First-principles data

Compound & Space group & Case & Functional & Remark & Result \\
\hline
zirconium oxide & Pca2₁ & Si incorporated on the O sublattice, site 4a at 0.13 0.43 0.36 & r²SCAN with HSE06 band edges & further charges may be stable & PL FWHM (300 K, hole capture, initial charge +2) 0.65 eV \\
YZr₆Sn₄ & R3̄m & - & r²SCAN & - & Sn 5p orbital occupancy per atom 3.0; band center ε_5p − E_F of occupied Sn states -2.43 eV \\
amorphous B₀.₅₈Ge₀.₁₈Si₀.₁₈Zn₀.₀₆O₁.₆₅ & - & - & r²SCAN & a learned potential made the glass & static relative permittivity 4.29 \\
Al2Te5 & I4/m & holes & r²SCAN + SOC & The undoped crystal's own electrons and holes change the coefficient by 10 μV/K or more up to 10¹⁸ per cm³ at 900 K, and the second set's often at heavier doping and lower temperature too. Those values hang on the gap, and on giving electrons and holes the same relaxation time. r2SCAN usually makes a gap too narrow. HSE06 gives these bands a gap of 1.58 eV & Seebeck coefficient at 900 K and a carrier concentration of 1e+18 cm⁻³ 738 uV/K; Seebeck coefficient at 900 K and a carrier concentration of 1e+19 cm⁻³ 551 uV/K; Seebeck coefficient at 900 K and a carrier concentration of 1e+20 cm⁻³ 352 uV/K; Seebeck coefficient at 900 K and a carrier concentration of 1e+21 cm⁻³ 154 uV/K \\